Calculated properties

Crystal & Space group & Theory & Result \\
\hline
clinopyroxene CoGe$_2$O$_6$Sr & - & rigid-ion Morse (force field) & conventional cell volume 523.8 Å³; number of formula units Z 4; volume per atom 13.10 Å³ \\
As$_6$Ge$_3$MgZn$_2$ & C2, No. 5 & HSE06 & conventional cell volume 561.2 Å³; number of atoms in the cell 24; volume per atom 23.38 Å³ \\
GdH$_2$NO$_5$ & P2$_1$, No. 4 & rev-vdW-DF2 & conventional cell volume 180.7 Å³; number of formula units Z 2; volume per atom 10.04 Å³ \\
B$_2$Cd$_7$F$_8$S$_6$ & P$\bar{4}$, No. 81 & r2SCAN+rVV10 & conventional cell volume (23 atoms) 441.1 Å³; volume per atom 19.18 Å³ \\
Na3Ba2PaSe6 & C2/m & r2SCAN+rVV10 & conventional cell volume (Z = 2) 709.4 Å³; volume per atom 29.56 Å³ \\
AgIn3As2Se2 & P-4m2 & r2SCAN+D4 & conventional cell volume (Z = 1) 224.0 Å³ \\
PdPtSi$_2$ & Pmn2$_1$, No. 31 & PBEsol & conventional cell volume (8 atoms) 118.8 Å³ \\
MoTa & C2/m, No. 12 & r2SCAN & conventional cell volume 200.6 Å³; number of atoms in the cell 12 \\
HfN$_8$Sc$_5$Ti$_2$ & P2/m, No. 10 & r2SCAN & conventional cell volume (Z = 1) 173.6 Å³; volume per atom 10.85 Å³ \\
SiTi & I-4m2 & PBE & conventional cell volume (4 atoms) 64.10 Å³; volume per atom 16.02 Å³ \\
C2H8Cl2MnN4O2 & Iba2 & r2SCAN+rVV10 & conventional cell volume (Z = 4) 801.0 Å³ \\
Sc3PdAuIn3 & P-6 & r2SCAN & conventional cell volume (Z = 1) 165.4 Å³ \\
FeHf$_2$PtSb$_2$ & I$\bar{4}$2d, No. 122 & r2SCAN & conventional cell volume (Z = 4) 476.6 Å³; volume per atom 19.86 Å³ \\
CdSeSnTe & Pmm2, No. 25 & PBE & conventional cell volume 149.7 Å³; number of formula units Z 1 \\
GaAg3 & Pm-3m & rev-vdW-DF2 & conventional cell volume (Z = 1) 69.07 Å³ \\
bismuth niobate & Cmc2$_1$, No. 36 & HSE06 & conventional cell volume (Z = 4) 335.3 Å³ \\
Ba$_3$O$_7$SiV & P2$_1$, No. 4 & r2SCAN+U & conventional cell volume 407.0 Å³; number of atoms in the cell 24; volume per atom 16.96 Å³ \\
Cd$_2$HLiPt$_3$ & P4/mmm, No. 123 & r2SCAN & conventional cell volume (Z = 1) 97.72 Å³ \\
PbP2O6 & C2/m & LDA+U & conventional cell volume (Z = 2) 253.3 Å³ \\
boron nitride & P6$_3$/mmc, No. 194 & GFN1-xTB (tight binding) & conventional cell volume (4 atoms) 36.73 Å³ \\
CaGe & Pnma, No. 62 & r2SCAN & conventional cell volume 196.6 Å³; number of formula units Z 4 \\
Cu$_3$STaTe$_3$ & R3m, No. 160 & HSE06+D3 & conventional cell volume (hexagonal axes, Z = 3) 562.6 Å³ \\
FeGa$_3$Mg$_2$ & P6$_3$/mmc, No. 194 & PBEsol & conventional cell volume (12 atoms) 189.4 Å³ \\
ordered Hf$_{0.5}$Zr$_{0.5}$N & P$\bar{6}$m2, No. 187 & PBEsol & conventional cell volume (4 atoms) 46.27 Å³; volume per atom 11.57 Å³ \\